At the r2SCAN+U level, Cs$_2$NaCoO$_4$ (P2$_1$/m, monoclinic) shows an energy separation between the two highest valence bands of 0.00 eV.
At the r2SCAN meta-GGA level, Y$_2$SCl$_4$ (C2/c, monoclinic) shows an energy separation between the two highest valence bands of 0.00 eV.